| formula | symmetry | method | result |
|---|---|---|---|
| calcium manganese oxide | R-3, No. 148 | r2SCAN+U | mean Bader charge (Ca) 1.58 e; mean Bader charge (Mn) 2.00 e; mean Bader charge (O) -1.19 e |
| Pd5PtGa2 | Pbam, No. 55 | r²SCAN | mean Bader charge (Pd) -0.20 e; mean Bader charge (Pt) -0.53 e; mean Bader charge (Ga) 0.76 e |
| Hf3Co7Ni2 | R-3m | r²SCAN | mean Bader charge (Hf) 1.56 e; mean Bader charge (Co) -0.51 e; mean Bader charge (Ni) -0.54 e |
| Ca3B2N4 | Cmce, No. 64 | r²SCAN | mean Bader charge (Ca) 1.54 e; mean Bader charge (B) 2.13 e; mean Bader charge (N) -2.22 e |
| K3Zn2Cl2F5 | I4/mmm, No. 139 | r²SCAN | mean Bader charge (K) 0.87 e; mean Bader charge (Zn) 1.45 e; mean Bader charge (Cl) -0.74 e; mean Bader charge (F) -0.81 e |
| Hf3Se | I-4, No. 82 | r²SCAN | mean Bader charge (Hf) 0.56 e; mean Bader charge (Se) -1.68 e |
| Mg2Ir2In | Immm, No. 71 | r²SCAN | mean Bader charge (Mg) 1.60 e; mean Bader charge (Ir) -1.80 e; mean Bader charge (In) 0.38 e |
| La2NiIn10 | I4/mmm, No. 139 | r²SCAN | mean Bader charge (La) 1.44 e; mean Bader charge (Ni) -0.51 e; mean Bader charge (In) -0.24 e |
| B82-Zr2Al | - | r²SCAN | mean Bader charge (Zr) 0.65 e; mean Bader charge (Al) -1.30 e |
| Rb2LiRhF6 | R-3m, No. 166 | r²SCAN | mean Bader charge (Rb) 0.91 e; mean Bader charge (Li) 0.92 e; mean Bader charge (Rh) 1.63 e; mean Bader charge (F) -0.73 e |
| NiPd6Au2 | C2/m | r²SCAN | mean Bader charge (Ni) 0.47 e; mean Bader charge (Pd) -0.04 e; mean Bader charge (Au) -0.12 e |
| Mg15Fe | P-6m2, No. 187 | r²SCAN | mean Bader charge (Fe) -4.61 e |
| C18H16FNO | P21 | r2SCAN+rVV10 | mean Bader charge (C) 0.06 e; mean Bader charge (H) 0.06 e; mean Bader charge (O) -0.74 e; mean Bader charge (N) -0.57 e; mean Bader charge (F) -0.70 e |
| Y-114 | Cmc21, No. 36 | r2SCAN+U | mean Bader charge (Ba) 1.60 e; mean Bader charge (Y) 2.25 e; mean Bader charge (Co) 1.36 e; mean Bader charge (O) -1.33 e |
| Ca2NbMoO6 | C2/m, No. 12 | r2SCAN+U | mean Bader charge (Ca) 1.61 e; mean Bader charge (Nb) 2.83 e; mean Bader charge (Mo) 2.00 e; mean Bader charge (O) -1.34 e |
| SrCu5Ge2 | Immm, No. 71 | r²SCAN | mean Bader charge (Sr) 1.37 e; mean Bader charge (Cu) -0.11 e; mean Bader charge (Ge) -0.40 e |
| Ca6In2NSe | Fm-3m, No. 225 | r2SCAN+rVV10 | mean Bader charge (Ca) 1.34 e; mean Bader charge (In) -2.16 e; mean Bader charge (N) -2.09 e; mean Bader charge (Se) -1.63 e |
| CrNi14Zn | P4/mmm, No. 123 | r²SCAN | mean Bader charge (Cr) 0.83 e; mean Bader charge (Ni) -0.08 e; mean Bader charge (Zn) 0.33 e |
| Fe2Al3 | I4/mmm, No. 139 | r²SCAN | mean Bader charge (Fe) -2.29 e; mean Bader charge (Al) 1.53 e |
| SrAg3Al3 | P21/m | r²SCAN | mean Bader charge (Sr) 1.36 e; mean Bader charge (Ag) -0.98 e; mean Bader charge (Al) 0.53 e |
| YCuIn4 | Cmcm, No. 63 | r²SCAN | mean Bader charge (Y) 1.57 e; mean Bader charge (Cu) -0.53 e; mean Bader charge (In) -0.26 e |
| LiCo2O4 | C2/c | r2SCAN+U | mean Bader charge (Li) 0.90 e; mean Bader charge (Co) 1.59 e; mean Bader charge (O) -1.02 e |
| PtAgAu4 | Cmmm, No. 65 | r²SCAN | mean Bader charge (Pt) -0.19 e; mean Bader charge (Ag) 0.33 e; mean Bader charge (Au) -0.03 e |
| Ba4SrBi3O12 | C2/m, No. 12 | r²SCAN | mean Bader charge (Ba) 1.60 e; mean Bader charge (Sr) 1.59 e; mean Bader charge (Bi) 2.43 e; mean Bader charge (O) -1.27 e |
| Y3Pd4Sn4 | Immm, No. 71 | r²SCAN | mean Bader charge (Y) 1.69 e; mean Bader charge (Pd) -0.84 e; mean Bader charge (Sn) -0.43 e |
| W3NiRh4 | I4/mmm, No. 139 | r²SCAN | mean Bader charge (W) 0.81 e; mean Bader charge (Ni) -0.06 e; mean Bader charge (Rh) -0.59 e |
| Ni3Rh2 | R-3m | r²SCAN | mean Bader charge (Ni) 0.13 e; mean Bader charge (Rh) -0.19 e |
| K2HfCl2F4 | C2/m, No. 12 | r²SCAN | mean Bader charge (K) 0.90 e; mean Bader charge (Hf) 2.79 e; mean Bader charge (Cl) -0.74 e; mean Bader charge (F) -0.78 e |
| LaRhH4 | Immm, No. 71 | r²SCAN | mean Bader charge (La) 1.89 e; mean Bader charge (Rh) -0.30 e; mean Bader charge (H) -0.40 e |
| YAg2Al3 | P6/mmm, No. 191 | r²SCAN | mean Bader charge (Y) 1.68 e; mean Bader charge (Ag) -1.64 e; mean Bader charge (Al) 0.53 e |
| Mg2Ag3 | C2/m, No. 12 | r²SCAN | mean Bader charge (Mg) 1.53 e; mean Bader charge (Ag) -1.02 e |
| TlSrTaS4 | P21/m | r2SCAN+rVV10 | mean Bader charge (Tl) 0.69 e; mean Bader charge (Sr) 1.56 e; mean Bader charge (Ta) 2.03 e; mean Bader charge (S) -1.07 e |